| crystal | symmetry | functional | ΔE_f [eV/atom] |
|---|---|---|---|
| NbAl₄CN₄ | P3m1 | r2SCAN meta-GGA | -1.35 |